First-principles data

compound  symmetry  method  remark  net moment per formula unit [μB]
MgGe2Te2  P-3m1  r2SCAN+rVV10  -  0.00
UMo<sub>2</sub>Ir<sub>9</sub>  R-3m  r2SCAN  -  0.00
FeCoNi  I4mm  PBEsol  -  4.79
CsPaS3  P63/mmc  r2SCAN+rVV10  -  0.00
SrNiMnGe<sub>2</sub>  I-4m2  vdW-DF  -  2.81
B<sub>22</sub>P<sub>3</sub>S<sub>4</sub>  R-3m  r2SCAN  -  0.00
SrAl<sub>2</sub>Ge<sub>2</sub>  P-3m1  r2SCAN+rVV10  -  0.00
CuGaO<sub>2</sub> (copper gallium oxide)  P2<sub>1</sub>  r2SCAN  -  0.00
Cs<sub>4</sub>SiI<sub>3</sub>  I-43m  SCAN  -  0.00
HfSeS  P2/m  r2SCAN+rVV10  -  0.00
CaCuSn  Pnma  PBE  -  0.00
Cs2CdBr4  Ama2  PBE  -  0.00
Hf<sub>5</sub>N<sub>6</sub>  R-3m  r2SCAN  -  0.00
Ba3Mg2In2  Pbcm  r2SCAN  -  0.01
Ba<sub>3</sub>NiTa<sub>2</sub>O<sub>9</sub> (barium nickel tantalate)  P-3m1  RPBE  in its own antiferromagnetic order  0.00
Tl<sub>2</sub>MnO<sub>4</sub>  C2/m  r2SCAN+rVV10  -  1.00
Mg<sub>2</sub>Sb<sub>2</sub>O<sub>5</sub>  C2/c  PBE  -  0.00
KF<sub>3</sub>  Pnnm  r2SCAN  -  0.00
Na3AgSn  P-6m2  r2SCAN+rVV10  -  0.00
Cs2Li(OH)3  P-62m  r2SCAN  -  0.00
InSe (indium monoselenide)  I-42d  vdW-DF3-opt2  -  0.00
BaZn<sub>2</sub>S<sub>3</sub>  Pbcn  r2SCAN  -  0.00
Gd<sub>4</sub>MgMnCr<sub>2</sub>O<sub>12</sub>  P-1  r2SCAN+U  the magnetic order is undecided  0.00
MgNi<sub>2</sub>Al<sub>2</sub>O<sub>7</sub>  C2/c  r2SCAN  -  0.00
V<sub>2</sub>Ge<sub>2</sub>C  P6<sub>3</sub>/mmc  r2SCAN  -  0.00
YSc<sub>2</sub>Al  P4/mmm  r2SCAN  -  1.47
Mg<sub>3</sub>H<sub>4</sub>O  P-3m1  r2SCAN+rVV10  -  0.00
CaSnSe<sub>2</sub>  R-3m  r2SCAN+rVV10  -  0.00
Zr<sub>2</sub>COI<sub>2</sub>  P2/c  r2SCAN+D4  -  0.00
SrMnGeO<sub>5</sub>  Pbam  r2SCAN+U  -  0.00
SrPb<sub>2</sub>V<sub>6</sub>O<sub>18</sub>  R3m  r2SCAN  -  0.00
SnSb (tin antimonide)  P6<sub>3</sub>/mmc  r2SCAN+rVV10  -  0.00